Sc6CoAs2 (space group P-62m) by r2SCAN → As quadrupolar coupling magnitude 5.61 MHz, highest pure quadrupole resonance frequency of arsenic 2.80 MHz